Calculated properties

| formula | space group | theory | mean Bader basin volume (Sc) [Å³] | mean Bader basin volume (Ni) [Å³] | mean Bader basin volume (Zn) [Å³] |
|---|---|---|---|---|---|
| orthorhombic Sc2Ni4Zn3 | Cmce | DFT-r2SCAN | 11.2 | 15.2 | 14.2 |